Simulation summary

IrMn$_2$Sc$_3$Sn$_3$ (No. 38); DFT-PBEsol; volume of the conventional unit cell (18 atoms) 340.6 Å³; volume per atom 18.92 Å³
As$_4$CdHgSi$_2$ (No. 7); DFT-r2SCAN; conventional cell volume 384.8 Å³; number of atoms in the cell 16
Cu$_3$IrO$_5$ (No. 10); DFT-r2SCAN; cell volume 781.2 Å³; number of atoms in the cell 72; volume per atom 10.85 Å³
Heusler Ni2HfAl (Fm-3m); revTPSS; unit-cell volume (Z = 4) 217.9 Å³